α-antimony tritelluride | r2SCAN+rVV10 | percent change of axes for 1 percent of volume (a): 0.17 | percent change of axes for 1 percent of volume (c): 0.65
monoclinic cesium tetraiodocadmate (P2<sub>1</sub>/m) | r2SCAN+rVV10 | percent change of axes for 1 percent of volume (a): 0.49 | percent change of axes for 1 percent of volume (b): 0.34 | percent change of axes for 1 percent of volume (c): 0.30
LaY2TaO7 (Cmcm) | DFT (r2SCAN) | percent change of axes for 1 percent of volume (a): 0.37 | percent change of axes for 1 percent of volume (b): 0.35 | percent change of axes for 1 percent of volume (c): 0.28
yttrium rhodium boride (YRh<sub>4</sub>B<sub>4</sub>) (P4<sub>2</sub>/nmc) | DFT (r2SCAN) | percent change of axes for 1 percent of volume (a): 0.33 | percent change of axes for 1 percent of volume (c): 0.34
Sc5Ti3N8 (R-3m) | DFT (r2SCAN) | percent change of axes for 1 percent of volume (a): 0.34 | percent change of axes for 1 percent of volume (c): 0.33
beryllium tin antimonide (BeSnSb<sub>2</sub>) (I-42d) | r2SCAN+rVV10 | percent change of axes for 1 percent of volume (a): 0.33 | percent change of axes for 1 percent of volume (c): 0.34
yttrium gold silicide (YAu<sub>2</sub>Si<sub>2</sub>) (I4/mmm) | DFT (r2SCAN) | percent change of axes for 1 percent of volume (a): 0.40 | percent change of axes for 1 percent of volume (c): 0.20
calcium ruthenium arsenide (CaRu<sub>2</sub>As<sub>2</sub>) (I4/mmm) | DFT (r2SCAN) | percent change of axes for 1 percent of volume (a): 0.18 | percent change of axes for 1 percent of volume (c): 0.63